DFT results

We ran r2SCAN+rVV10 on CoNb₃Te₈ (P6̄m2) and found that its electrons per atom (filled shells, Co 3d) is 8.0, its band centre from the Fermi level (filled shells, Co 3d) is -1.57 eV, its electrons per atom (filled shells, Nb 4d) is 4.3, its band centre from the Fermi level (filled shells, Nb 4d) is -2.35 eV, its electrons per atom (filled shells, Te 5s) is 1.8 and its band centre from the Fermi level (filled shells, Te 5s) is -11.29 eV.
We ran r2SCAN + SOC on CdInAlCl6 (P312) and found that its valence spin splitting is 5 meV, its conduction spin splitting is 0.00 meV and its conduction spin splitting coefficient α is 0.07 eV Å.
When ordered ReSTe₀.₇₅Se₀.₂₅ (R3m) is calculated with HISS, the volume is 20.4 Å³/atom.
When C₆H₁₈N₁₆O₆ (P1̄) is calculated with r2SCAN+rVV10, the energy above hull is 284 meV/atom, the cohesive energy is 4.21 eV/atom and the density is 1.75 g/cm³.
When K₂Fe(AsO₄)₂ (P3̄) is calculated with HSE06, the computed band gap is 1.66 eV.
We ran PBEsol+DMFT on Ti4N3 (Cmmm) (-2.25% uniaxial strain along [010]) and found that its largest lasting moment of a d shell in the paramagnet is 0.094 μB, its largest instantaneous moment of a d shell is 1.504 μB and its mass enhancement of the quasiparticles is 1.178.
When Y₂AgGa (Amm2) is calculated with r2SCAN, the permittivity at 633 nm (ε1) is -5.8 and the permittivity at 633 nm (ε2) is 15.
When Y₂Ni₄Al₃ (Cmce) is calculated with r2SCAN, the unscreened plasma energy of free electrons is 3.30 eV, the least unscreened plasma energy over polarisations is 2.96 eV, the lowest plasmon is 14.79 eV, the plasmonic quality −ε1/ε2 at 633 nm is 0.21, the sunlight absorbed by an opaque piece is 39 % and the daylight through a 10 nm film is 26 %.
When Au₃In₂Si (Cmcm) is calculated with r2SCAN, the absorption of a small sphere in water (400 to 700 nm) is 11 μm²/μm³ and the absorption of a small sphere in water (700 to 1350 nm) is 3.0 μm²/μm³.
When ScCu2Ga2 (Immm) is calculated with r2SCAN, the reflectance (450 nm) is 44 %, the reflectance (550 nm) is 46 %, the reflectance (633 nm) is 53 % and the reflectance (650 nm) is 54 %.
When Sr₃CrAs₃ (Cmce) is calculated with r2SCAN+rVV10, the magnetisation is 0.18 T.
When BaAg₂Te₂ (Pnma) is calculated with r2SCAN and r2SCAN+rVV10, the electronic permittivity is 9.10, the ionic permittivity is 6.89, the refractive index is 3.02, the birefringence is 0.131, the reflectance below the gap is 0.252 and the electronic polarisability is 25.9 Å³ per formula unit.
We ran r2SCAN on Sc11Ta3O24 (P1) and found that its bulk modulus is 184 GPa.
When BaNbRuAs₂ (I4̄m2) is calculated with r2SCAN, the permittivity at 633 nm (ε1) is 4.8 and the permittivity at 633 nm (ε2) is 14.
When Sr₄CoHfO₈ (Cmmm) is calculated with r2SCAN+U, the energy above hull is 5 meV/atom, the density is 6.19 g/cm³ and the formation energy with spin-orbit coupling is -2.906 eV/atom.
We ran HSE06 on YGaBAs3 (C2221) and found that its formation energy is -0.20 eV/atom.